r²SCAN+rVV10 gives triclinic C₇H₇Ag₂BrO₈S (P1̄) a conduction-band effective mass at 6° from [101] of 1.6 m0 and a conduction-band effective mass at 19° from [101̄] of 3.1 m0.